Calculated properties

[GGA-PBEsol] Sn1 Zr2 in P63/mmc, #194: cell volume = 128.4 Å³, number of formula units Z = 2
[HSEsol] Ti2ZnPb in P4/mmm: cell volume (4 atoms) = 68.68 Å³, volume per atom = 17.17 Å³
[vdW-DF2] C1 N3 V1 W3 in P3m1, #156: cell volume (Z = 1) = 85.59 Å³, volume per atom = 10.70 Å³
[r2SCAN+U] Al1 Ca1 Ce1 O6 Si1 in R3, #146: cell volume (hexagonal axes) = 299.7 Å³, number of atoms in the cell = 30
[r²SCAN] SrB5C2N2H3 in Cmc21, #36: cell volume = 489.3 Å³, number of formula units Z = 4, volume per atom = 9.410 Å³
[r2SCAN+U] Fe1 K1 O2 in Pbca, #61: cell volume (Z = 16) = 999.7 Å³, volume per atom = 15.62 Å³
[GGA-PBEsol] AgZnScSe3 in Cm: cell volume = 302.2 Å³, number of formula units Z = 2, volume per atom = 25.18 Å³
[r²SCAN] Ba3 In1 Zn1 in P21/c, #14: cell volume (20 atoms) = 890.6 Å³, volume per atom = 44.53 Å³
[CHGNet 0.3.0 (machine-learned potential)] Mo1 O1 S1 in F-43m, #216: cell volume = 172.4 Å³, number of atoms in the cell = 12, volume per atom = 14.37 Å³
[MACE-MPA-0 (machine-learned potential)] Ca2 Cd4 Ga1 Zn3 in P-4m2, #115: cell volume = 229.0 Å³, number of formula units Z = 1, volume per atom = 22.90 Å³
[r2SCAN+rVV10] Sb1 Se2 in P-3m1, #164: cell volume = 79.62 Å³, number of atoms in the cell = 3, volume per atom = 26.54 Å³
[OFR2] Ti2MoCo in Fm-3m: cell volume = 223.7 Å³, number of atoms in the cell = 16
[GGA-PBE] B5 N1 P4 in R3m, #160: cell volume (hexagonal axes, Z = 3) = 319.5 Å³, volume per atom = 10.65 Å³
[r2SCAN+D3(BJ)] KInAs in P-1: cell volume = 182.3 Å³, number of atoms in the cell = 6
[MACE-MPA-0 (machine-learned potential)] As4 Au4 Co4 La1 Y1 in Pm, #6: cell volume (14 atoms) = 243.0 Å³
[r²SCAN] Fe3 H1 Zn1 in Pm-3m, #221: cell volume = 49.50 Å³, number of atoms in the cell = 5